We ran SevenNet-0 (machine-learned potential) on BaCo4O7 (P63/m) (remark: not the ground state) and found that its unit-cell volume is 301.6 Å³, its number of formula units Z is 2 and its volume per atom is 12.57 Å³.